First-principles data

Within DFT (r2SCAN), Ba6Au2In (Immm) is found to have a cell volume (Z = 4) of 1536 Å³ and a volume per atom of 42.68 Å³. Within r²SCAN+rVV10, ScAlTe (P4/nmm) is found to have a unit cell volume of 135.2 Å³, a number of atoms in the cell of 6 and a volume per atom of 22.53 Å³. PtCrNbO6 (P312) was studied in DFT (r2SCAN), where its volume of the conventional unit cell (Z = 1) equals 95.40 Å³ and its volume per atom equals 10.60 Å³. Within DFT (LDA), Cr3Si-type Ti3Pt is found to have a volume of the conventional unit cell (8 atoms) of 120.2 Å³ and a volume per atom of 15.02 Å³. gold(I) oxide in the cuprite structure was studied in DFT (r2SCAN), where its conventional cell volume equals 105.7 Å³, its number of atoms in the cell equals 6 and its volume per atom equals 17.62 Å³. Within AM05, SrIn2I4 (C2/m) is found to have a volume of the unit cell (Z = 2) of 624.3 Å³. Mg5ZnO6 (Cmmm) was studied in TPSS, where its cell volume V (24 atoms) equals 229.0 Å³. Within DFT (r2SCAN), Li3Sc2S4Cl (R-3m) is found to have a volume of the unit cell (hexagonal axes, Z = 3) of 532.2 Å³. Within DFT (r2SCAN), Li4BeF6 (Cc) is found to have a unit cell volume of 437.4 Å³ and a number of formula units Z of 4. Nb2Ni (I4/mcm) was studied in DFT (r2SCAN), where its cell volume V equals 186.9 Å³, its number of atoms in the cell equals 12 and its volume per atom equals 15.58 Å³. ZrTiCo4 (R-3m) was studied in DFT (r2SCAN), where its volume of the unit cell (hexagonal axes) equals 476.3 Å³ and its number of formula units Z equals 6. SrMgHg2In2 (P-3m1) was studied in DFT (r2SCAN), where its unit-cell volume (6 atoms) equals 157.1 Å³. Within HSE12, Ti3V3C5N (P4/mmm) is found to have a volume of the unit cell of 109.9 Å³ and a number of atoms in the cell of 12. Within hybrid DFT (HSE06), VPdS2 (P-6m2) is found to have a volume of the unit cell (Z = 1) of 62.27 Å³ and a volume per atom of 15.57 Å³. BiHf23O48 (F222) was studied in DFT (r2SCAN), where its volume of the conventional unit cell equals 6451 Å³ and its number of atoms in the cell equals 576. Ni6VO8 (Fm-3m) was studied in r²SCAN+U, where its unit cell volume (60 atoms) equals 583.2 Å³.